Computed values

Task: estimate the r2SCAN+D3(BJ)-ATM result for In5SnBi2SbTe (P1, No. 1).
Answer: alloy formation enthalpy from the P1 parent compounds In5SnSb3Te and In5SnBi3Te 0.708 meV atom⁻¹